With MACE-MPA-0+D3(BJ) (machine-learned potential), we obtain for GaIn2N3 [Cc] a volume of the unit cell of 340.4 Å³, a number of formula units Z of 4 and a volume per atom of 14.18 Å³.
With r2SCAN+D4, we obtain for AsF5 [P63/mmc] a volume of the unit cell (12 atoms) of 169.8 Å³ and a volume per atom of 14.15 Å³.
Calculations on B2AsP [Pmc2_1] with PBEsol yield a volume of the unit cell of 100.4 Å³ and a number of formula units Z of 2.
With r2SCAN, we obtain for SrP2 [P2_1/m] a volume of the unit cell (6 atoms) of 138.2 Å³ and a volume per atom of 23.03 Å³.
Calculations on Nb3Hg [Pm-3n] with r2SCAN yield a volume of the unit cell (8 atoms) of 147.1 Å³.
Calculations on Rh2CuZn4Sn [R3m] with r2SCAN yield a volume of the unit cell (hexagonal axes) of 341.8 Å³ and a number of formula units Z of 3.
With PBE, we obtain for Cd3ZnS2Se2 [Pm] a volume of the unit cell of 210.3 Å³ and a number of atoms in the cell of 8.
Calculations on Cd4P2I3 [Pbca] with revTPSS yield a volume of the unit cell (72 atoms) of 2094 Å³.
With r2SCAN, we obtain for Au8Ga [Immm] a volume of the unit cell of 312.3 Å³, a number of formula units Z of 2 and a volume per atom of 17.35 Å³.
Calculations on Na2(SH)Br [P2_1/m] with r2SCAN yield a volume of the unit cell (Z = 2) of 207.7 Å³.
With PBEsol, we obtain for NbWAl [Cmcm] a volume of the unit cell of 192.6 Å³ and a number of formula units Z of 4.
Calculations on Na2ZnBr2I2 [P1] with PBEsol yield a volume of the unit cell (Z = 1) of 253.7 Å³.